Computed values

LaSc4Ag5 (P4/mmm) by DFT-r2SCAN -> field gradient Vzz (La) -17.2 ×10²¹ V/m², field gradient's asymmetry (La) 0.00, quadrupole coupling size (La) 85.7 MHz, highest NQR line (La) 18.4 MHz
AlZn<sub>3</sub>Cu<sub>2</sub> (Fddd) by DFT-r2SCAN -> field gradient Vzz (Cu) -0.62 ×10²¹ V/m², field gradient's asymmetry (Cu) 0.46, quadrupole coupling size (Cu) 3.30 MHz, highest NQR line (Cu) 1.71 MHz, field gradient Vzz (Al) -0.46 ×10²¹ V/m², field gradient's asymmetry (Al) 0.57
TlLuGeTe3 (P21/m) by r2SCAN+rVV10 -> field gradient Vzz (Ge) -4.61 ×10²¹ V/m², field gradient's asymmetry (Ge) 0.55, quadrupole coupling size (Ge) 21.8 MHz, highest NQR line (Ge) 3.55 MHz
Mg2RuIrSn4 (Amm2) by DFT-r2SCAN -> field gradient Vzz (Ru) -3.80 ×10²¹ V/m², field gradient's asymmetry (Ru) 0.82, quadrupole coupling size (Ru) 42.3 MHz, highest NQR line (Ru) 11.5 MHz
FeNiAl2 (P4/mmm) by DFT-r2SCAN -> field gradient Vzz (Fe) -1.70 ×10²¹ V/m², field gradient's asymmetry (Fe) 0.00, field gradient Vzz (Ni) 1.70 ×10²¹ V/m², field gradient's asymmetry (Ni) 0.00, quadrupole coupling size (Ni) 6.67 MHz, highest NQR line (Ni) 3.34 MHz
Sn<sub>2</sub>OF<sub>2</sub> (P4<sub>2</sub>/nmc) by DFT-r2SCAN -> field gradient Vzz (Sn) -31.3 ×10²¹ V/m², field gradient's asymmetry (Sn) 0.27, field gradient Vzz (O) 3.62 ×10²¹ V/m², field gradient's asymmetry (O) 0.20, quadrupole coupling size (O) 2.24 MHz, highest NQR line (O) 0.668 MHz
Tl<sub>6</sub>TeI<sub>2</sub>Cl<sub>2</sub> (C2/m) by r2SCAN+rVV10 -> field gradient Vzz (Te) 12.7 ×10²¹ V/m², field gradient's asymmetry (Te) 0.24, field gradient Vzz (I) -5.89 ×10²¹ V/m², field gradient's asymmetry (I) 0.60, quadrupole coupling size (I) 98.0 MHz, highest NQR line (I) 27.7 MHz
Pt<sub>3</sub>Co (Pmmm) by DFT-r2SCAN -> field gradient Vzz (Co) -5.72 ×10²¹ V/m², quadrupole coupling size (Co) 58.1 MHz, highest NQR line (Co) 12.4 MHz